[DFT-HSE06] C16H22CuN4O10 (space group P-1): max. abs. magnetic moment per Cu atom (within atomic spheres) = 0.77 μ_B
[the study of a defect (r2SCAN+rVV10, against HSE06's band edges)] BiAsTe3 (space group P2_1/m), Pd_Bi: defect formation energy at mid-gap under the most favorable growth conditions = 0.90 eV, E_form (lowest-energy defect site, midgap EF, growth conditions favouring the defect) = 0.90 eV
[G0W0 from r2SCAN] Li3Mg2Be2Al3S10 (space group P2_1): calculated lowest direct energy gap at the G0W0 level including spin–orbit interaction = 6.15 eV, calculated direct QP gap minus fundamental QP gap (G_0W_0, SOC included) = 0.02 eV
[DFT-r2SCAN] Sr3In4Sn2 (space group C2/m): DOS at EF with SOC = 0.21 per eV per atom